Computed values

- Tl6I5Cl (C2/m): r2SCAN+rVV10 average Bader charge of Tl 0.61 e, average Bader charge of I -0.59 e, average Bader charge of Cl -0.73 e
- Sr2Sn3 (P4/mbm): r2SCAN meta-GGA average Bader charge of Sr 1.35 e, average Bader charge of Sn -0.90 e
- MgCoSi (Pnma): r2SCAN meta-GGA average Bader charge of Mg 1.62 e, average Bader charge of Co -0.99 e, average Bader charge of Si -0.62 e
- La6FeNi2 (P2_1/c): r2SCAN meta-GGA average Bader charge of La 0.76 e, average Bader charge of Fe -1.41 e, average Bader charge of Ni -1.57 e
- Sc3Ti (Pmm2): r2SCAN meta-GGA average Bader charge of Ti -1.76 e
- Mg2ZrIr2 (Cmmm): r2SCAN meta-GGA average Bader charge of Mg 1.29 e, average Bader charge of Zr 1.78 e, average Bader charge of Ir -2.18 e
- LaMoO5 (P21/c): r2SCAN meta-GGA average Bader charge of La 2.27 e, average Bader charge of Mo 2.75 e, average Bader charge of O -1.00 e
- Nd2Ta2O7Cl2 (C2/m): r2SCAN meta-GGA average Bader charge of Nd 2.23 e, average Bader charge of Ta 3.03 e, average Bader charge of O -1.29 e, average Bader charge of Cl -0.75 e